Simulation summary

C9H12N2O3S (space group P-1)
functional: r2SCAN+SOC
Eg (r2SCAN+SOC): 3.09 eV

C10H24AlN3 (space group P-1)
functional: r2SCAN+SOC
Eg (r2SCAN+SOC): 4.66 eV

I6PbSr2 (space group C2/m)
functional: r2SCAN+SOC
Eg (r2SCAN+SOC): 2.59 eV

Cu2MgSSe3Si (space group Cm)
functional: r2SCAN+SOC
Eg (r2SCAN+SOC): 1.44 eV